DFT results

At the r2SCAN meta-GGA level, BiHfO6Ta (Pna21) shows a unit cell volume of 475.2 Å³, a number of atoms in the cell of 36 and a volume per atom of 13.20 Å³.
According to MACE-MPA-0 (machine-learned potential), Ru2Si3Zr (I4/mmm) has a unit cell volume of 391.0 Å³ and a number of formula units Z of 4.
According to MS-PBEl, Cd4S3Se (I4/mmm) has a unit cell volume of 342.0 Å³ and a number of formula units Z of 2.
According to r2SCAN meta-GGA, CrGa3V12 (Pmmm) has a unit cell volume (Z = 1) of 213.8 Å³.
According to r2SCAN meta-GGA, As4CdIn2Sn (I-42m) has a unit cell volume (Z = 2) of 455.0 Å³.
At the DFT (PBE) level, In2Ga3Sb5 (C2) shows a unit cell volume (20 atoms) of 649.3 Å³.
According to HISS, Cu2I4Mn (I-42m) has a unit cell volume of 464.5 Å³ and a number of formula units Z of 2.
At the r2SCAN meta-GGA level, SiTi2Zn (P4/mmm) shows a unit cell volume of 58.75 Å³ and a number of atoms in the cell of 4.
At the HSE06 hybrid DFT level, At2Cs2Na2O (I4/mmm) shows a unit cell volume of 528.1 Å³, a number of atoms in the cell of 14 and a volume per atom of 37.72 Å³.
At the r2SCAN meta-GGA level, scandium disilicide (Cmcm) shows a unit cell volume (12 atoms) of 202.1 Å³.
According to r²SCAN+rVV10, Br6InNaRb2 (I4/m) has a unit cell volume of 648.0 Å³ and a number of atoms in the cell of 20.
According to r²SCAN+rVV10, P4S12U (I41/a) has a unit cell volume (Z = 4) of 1645 Å³ and a volume per atom of 24.19 Å³.
According to r2SCAN meta-GGA, PdZrO3 (P-1) has a unit cell volume of 972.8 Å³ and a number of atoms in the cell of 80.
At the r2SCAN meta-GGA level, AgHf2Re (Fm-3m) shows a unit cell volume of 293.0 Å³ and a number of atoms in the cell of 16.
According to DFT (PBEsol), B3In3PSb5 (Pmm2) has a unit cell volume (Z = 1) of 248.7 Å³.
At the r2SCAN meta-GGA level, ILaO4Sb2 (P4/mmm) shows a unit cell volume of 147.1 Å³ and a number of atoms in the cell of 8.
According to HSE06 hybrid DFT, La2CoNiSe6 (R-3) has a unit cell volume (hexagonal axes, 30 atoms) of 640.5 Å³.
According to PET-OMat-S (machine-learned potential), TlPd5As (P4/mmm) has a unit cell volume (7 atoms) of 118.7 Å³ and a volume per atom of 16.96 Å³.
According to r2SCAN meta-GGA, Ga2GeN4Sr (P6122) has a unit cell volume (48 atoms) of 622.6 Å³ and a volume per atom of 12.97 Å³.
According to HSE06+D3, rock-salt magnesium selenide has a unit cell volume (Z = 4) of 155.0 Å³.
According to vdW-DF-cx, RbSeO2F (P21/m) has a unit cell volume of 199.9 Å³ and a number of atoms in the cell of 10.
At the r2SCAN meta-GGA level, AsBaRh2Sb (I4mm) shows a unit cell volume (Z = 2) of 232.1 Å³ and a volume per atom of 23.21 Å³.
According to revPBE, klockmannite copper(II) selenide has a unit cell volume of 258.8 Å³, a number of formula units Z of 6 and a volume per atom of 21.57 Å³.
At the r²SCANh level, CrGaGe15Ru15 (R3) shows a unit cell volume (hexagonal axes, 96 atoms) of 1357 Å³.